First-principles data

Calculations on orthorhombic GaIn4As4N [No. 44] with DFT (PBEsol) (remark: doubtful: the cell and its end members may not have kept one structure) yield an energy of mixing from GaIn4N5 and GaIn4As5 in the Imm2 structure of 130.4 meV/atom.